DFT results

With optPBE-vdW, we obtain for Fe₅Ge (P3̄m1, #164) a unit cell volume (Z = 1) of 70.79 Å³ and a volume per atom of 11.80 Å³.
With DFT (LDA), we obtain for MgPdPtSn (F4̄3m, #216) a unit cell volume (Z = 4) of 257.0 Å³.
With DFT-PBEsol, we obtain for hexagonal CdTe a volume of the unit cell of 136.7 Å³ and a number of atoms in the cell of 4.
Calculations on Cl₂Co (I4̄2d, #122) with r²SCAN+rVV10 yield a conventional cell volume of 283.8 Å³ and a number of atoms in the cell of 12.
Calculations on AlLa₂Si₃ (Imm2, #44) with DFT-r2SCAN yield a unit cell volume of 268.9 Å³ and a number of atoms in the cell of 12.
Calculations on AuNaO₂ (C2/m, #12) with DFT-r2SCAN yield a volume of the conventional unit cell (8 atoms) of 106.3 Å³ and a volume per atom of 13.29 Å³.
With DFT-PBEsol, we obtain for SiO2 (I-4m2) a unit cell volume (30 atoms) of 634.7 Å³ and a volume per atom of 21.16 Å³.
Calculations on AlTiW₂ (P4₂/mmc, #131) with PET-OMAD-S (machine-learned potential) yield a unit cell volume of 122.5 Å³ and a number of atoms in the cell of 8.
Calculations on Mn3FeSi4 (R3) with MACE-MPA-0 (machine-learned potential) yield a volume of the conventional unit cell (hexagonal axes) of 277.4 Å³ and a number of formula units Z of 3.
Calculations on BaGe₂RhSn (I4mm, #107) with DFT-HSE06 yield a volume of the conventional unit cell (10 atoms) of 227.7 Å³.
Calculations on W2Pt4NiSi5 (Pm) with DFT-PBEsol yield a unit cell volume of 173.8 Å³ and a number of atoms in the cell of 12.
With DFT-r2SCAN, we obtain for Hf₃Te (I4̄, #82) a conventional cell volume of 704.0 Å³, a number of formula units Z of 8 and a volume per atom of 22.00 Å³.